Computed values

compound, space group, theory, remark, result
CaCu5-type Ir5Th, -, r2SCAN, -, formation energy relative to the convex hull 30 meV per atom; energy of cohesion 7.39 eV atom⁻¹; density of states at the Fermi level 0.99 per eV per atom; γ_band 14.04 mJ/(mol K²); density 18.75 g/cm^3; formation enthalpy with spin-orbit coupling -0.479 eV atom⁻¹
BaF, R-3m, r2SCAN, -, formation energy relative to the convex hull 90 meV per atom; energy of cohesion 4.51 eV atom⁻¹; density of states at the Fermi level 0.57 per eV per atom; γ_band 2.66 mJ/(mol K²); density 4.29 g/cm^3
Zn3Ni2IrZr3, P-62m, PBEsol+DMFT, -, Sommerfeld coefficient γ 15.354 mJ/(mol K²)
melt-quenched amorphous Mg70Zn27Ag3, -, r2SCAN, a learned potential made the glass, density of states at the Fermi level 0.35 per eV per atom; Sommerfeld constant from the bare density of states 0.99 ×10⁻⁴ k_B/K per atom
Ga6IrY, P4/mmm, r2SCAN, -, formation energy relative to the convex hull 60 meV per atom; energy of cohesion 4.01 eV atom⁻¹; density of states at the Fermi level 0.30 per eV per atom; γ_band 5.60 mJ/(mol K²); density 7.98 g/cm^3; formation enthalpy with spin-orbit coupling -0.472 eV atom⁻¹
IrTa2B2, P4/mbm, "a learned potential, harmonic, at constant volume, on a structure that the potential relaxed and DFT didn't", -, harmonic heat capacity at 298 K by a learned potential 100.0 J/(mol K)
PtCuI6, C2/m, PBEsol+DMFT, -, Sommerfeld coefficient γ 12.256 mJ/(mol K²)
RhHfAs, Pnma, r2SCAN, -, formation energy relative to the convex hull 17 meV per atom; energy of cohesion 5.95 eV atom⁻¹; density of states at the Fermi level 0.06 per eV per atom; γ_band 0.42 mJ/(mol K²); density 12.19 g/cm^3; formation enthalpy with spin-orbit coupling -1.052 eV atom⁻¹
Ni2Te, Cmcm, PBEsol+DMFT, -, Sommerfeld coefficient γ 12.498 mJ/(mol K²)
PdAl2, Fm-3m, PET-OMAD-S (machine-learned potential), -, mean linear expansion coefficient α at 300 K 6.303 ppm/°C; macroscopic Grüneisen parameter at 300 K 1.040; molar heat capacity at constant pressure and 300 K 68.55 J/(mol K); entropy at 298.15 K 83.19 J/(mol K)
RhHfSi2, Pnma, r2SCAN, -, formation energy relative to the convex hull 59 meV per atom; energy of cohesion 6.08 eV atom⁻¹; density of states at the Fermi level 0.41 per eV per atom; γ_band 3.88 mJ/(mol K²); density 9.35 g/cm^3; formation enthalpy with spin-orbit coupling -0.793 eV atom⁻¹
Rh12CoMn3, P4/mmm, r2SCAN, -, formation energy relative to the convex hull 17 meV per atom; energy of cohesion 5.14 eV atom⁻¹; density of states at the Fermi level 1.00 per eV per atom; γ_band 37.9 mJ/(mol K²); density 11.14 g/cm^3
BaIr6Ga12, R-3m, r2SCAN, -, formation energy relative to the convex hull 1 meV per atom; energy of cohesion 4.68 eV atom⁻¹; density of states at the Fermi level 0.26 per eV per atom; γ_band 11.8 mJ/(mol K²); density 10.76 g/cm^3; formation enthalpy with spin-orbit coupling -0.519 eV atom⁻¹
Mg13O12(O2), R-3, "r²SCAN, harmonic", -, ratio of upper to lower edge energy of the lowest-energy phonon gap with the r2SCAN meta-GGA (taken as 1 if gapless) 1.52; ZPVE (r²SCAN) 73.3 meV per atom; vibrational entropy S_vib at 298 K (r2SCAN) 389 J/(mol K); harmonic vibrational heat capacity per unit volume at 298 K calculated with r2SCAN 3.25 MJ/(m³·K)
SnPdSe4, P2/m, r²SCAN+rVV10, -, formation energy relative to the convex hull 7 meV per atom; energy of cohesion 3.50 eV atom⁻¹; density of states at the Fermi level 0.10 per eV per atom; γ_band 1.44 mJ/(mol K²); density 6.48 g/cm^3; formation enthalpy with spin-orbit coupling -0.377 eV atom⁻¹
Co4Ru2WMo, Amm2, PBEsol+DMFT, -, Sommerfeld coefficient γ 23.184 mJ/(mol K²)
Ru6Sc5Si, Immm, r2SCAN, -, formation energy relative to the convex hull 19 meV per atom; energy of cohesion 5.82 eV atom⁻¹; density of states at the Fermi level 0.52 per eV per atom; γ_band 14.8 mJ/(mol K²); density 7.66 g/cm^3
Al7Au4Sc3, C2/m, r2SCAN, -, formation energy relative to the convex hull 7 meV per atom; energy of cohesion 4.30 eV atom⁻¹; density of states at the Fermi level 0.32 per eV per atom; γ_band 10.4 mJ/(mol K²); density 7.43 g/cm^3; formation enthalpy with spin-orbit coupling -0.693 eV atom⁻¹
Pd5Ru7As36, P-3, "r²SCAN, quasi-harmonic to first order, at constant pressure, with the electrons' part, if any", -, constant-pressure heat capacity C_p at 300 K computed with the r2SCAN functional 1128 J/(mol K)
In3Fe2, P-3m1, PBEsol+DMFT, -, Sommerfeld coefficient γ 128.90 mJ/(mol K²)
amorphous Si oxynitride with 64% N, -, r²SCAN+rVV10, a learned potential made the glass, phonon entropy at 300 K 1.29 k_B per atom; zero point energy E_ZP 110 meV per atom
K2Pu3S6, C2/m, r²SCAN+rVV10, -, formation energy relative to the convex hull 15 meV per atom; energy of cohesion 4.78 eV atom⁻¹; density of states at the Fermi level 0.47 per eV per atom; γ_band 12.1 mJ/(mol K²); density 5.28 g/cm^3; formation enthalpy with spin-orbit coupling -1.926 eV atom⁻¹
Ga4NiSr, Cmcm, r2SCAN, -, formation energy relative to the convex hull 99 meV per atom; energy of cohesion 3.37 eV atom⁻¹; density of states at the Fermi level 0.32 per eV per atom; γ_band 4.56 mJ/(mol K²); density 6.39 g/cm^3
CaMgTi2O6, R3, r2SCAN, -, mean linear expansion coefficient α at 300 K 7.587 ppm/°C; macroscopic Grüneisen parameter at 300 K 1.274; molar heat capacity at constant pressure and 300 K 187.5 J/(mol K); entropy at 298.15 K 160.2 J/(mol K)
PdGe2, Pnnm, "r²SCAN, harmonic, at constant volume", -, harmonic heat capacity C_V at 298 K (r2SCAN) 71.4 J/(mol K)
Ir4NiY2Si3, P-4m2, r2SCAN, -, formation energy relative to the convex hull 32 meV per atom; energy of cohesion 6.55 eV atom⁻¹; density of states at the Fermi level 0.47 per eV per atom; γ_band 11.2 mJ/(mol K²); density 11.01 g/cm^3; formation enthalpy with spin-orbit coupling -0.999 eV atom⁻¹
Sr2Ga3Al4Si, P-4m2, r2SCAN, -, formation energy relative to the convex hull 57 meV per atom; energy of cohesion 3.47 eV atom⁻¹; density of states at the Fermi level 0.20 per eV per atom; γ_band 4.8 mJ/(mol K²); density 4.09 g/cm^3
AuPt5Si, P4/mmm, r2SCAN, -, formation energy relative to the convex hull 41 meV per atom; energy of cohesion 5.52 eV atom⁻¹; density of states at the Fermi level 0.66 per eV per atom; γ_band 10.92 mJ/(mol K²); density 18.14 g/cm^3; formation enthalpy with spin-orbit coupling -0.285 eV atom⁻¹
Ni2PdTa, P4/mmm, PBEsol+DMFT, -, Sommerfeld coefficient γ 12.840 mJ/(mol K²)
Sc2RhGa8, P4/mmm, r2SCAN, -, formation energy relative to the convex hull 0.0 meV per atom; energy of cohesion 3.85 eV atom⁻¹; density of states at the Fermi level 0.32 per eV per atom; γ_band 8.1 mJ/(mol K²); density 6.74 g/cm^3
In15Mg4La, P4/mmm, r2SCAN, -, formation energy relative to the convex hull 29 meV per atom; energy of cohesion 2.50 eV atom⁻¹; density of states at the Fermi level 0.41 per eV per atom; γ_band 19.4 mJ/(mol K²); density 6.55 g/cm^3
RuLiS3, R-3, PBEsol+DMFT, -, Sommerfeld coefficient γ 6.815 mJ/(mol K²)